Bi₂CaMg₂ [No. 164] (P = 2 GPa) was studied in DFT (PBEsol), where its change in volume equals -4.662 %.

AlBaGeH [No. 156] (P = 2 GPa) was studied in DFT (PBEsol), where its change in volume equals -3.729 %.

MnPSe₃ [No. 148] (P = 8 GPa) was studied in rev-vdW-DF2, where its change in volume equals -16.04 %.

wurtzite BP (P = 6 GPa) was studied in DFT (PBEsol), where its change in volume equals -3.263 %.